Calculated properties

rhombohedral Cu3Pt in R-3m by hybrid DFT (HSE06) => unit cell volume (hexagonal axes, Z = 3) 157.1 Å³
rhombohedral Eu2IP in R-3m by r²SCAN+rVV10 => unit cell volume (hexagonal axes, Z = 3) 372.0 Å³, volume per atom 31.00 Å³
rhombohedral GaInO6Sc2 in R3 by MACE-MPA-0 (machine-learned potential) => unit cell volume (hexagonal axes) 353.2 Å³, number of formula units Z 3, volume per atom 11.77 Å³
monoclinic EuN4UY2 in P21/m by DFT (r2SCAN) => unit cell volume (Z = 4) 482.9 Å³, volume per atom 15.09 Å³
hexagonal BeSTe2Zn2 in P63mc by r²SCAN+D3(BJ)-ATM => unit cell volume 278.6 Å³, number of formula units Z 2
orthorhombic BiMn2O5 in Pbam by PBEsol, at 300 K with vibrations, on the crystal relaxed again in that => unit cell volume (Z = 4) 368.0 Å³
monoclinic AgGe2O7Zr in C2 by DFT (r2SCAN) => unit cell volume 293.5 Å³, number of atoms in the cell 22
rhombohedral copper scandium oxide by DFT (LDA) => unit cell volume (hexagonal axes) 145.8 Å³, number of formula units Z 3
tetragonal CrMo2Rh9 in P4/mmm by DFT (r2SCAN) => unit cell volume 167.3 Å³, number of formula units Z 1
orthorhombic BeCGeTe in I212121 by PET-OMAD-S (machine-learned potential) => unit cell volume 265.4 Å³, number of atoms in the cell 16
Al2In2AsSb3 in C2 by DFT (r2SCAN) => unit cell volume 485.3 Å³, number of atoms in the cell 16
I-copper tungsten sulfide by DFT (LDA) => unit cell volume (Z = 2) 273.5 Å³, volume per atom 19.54 Å³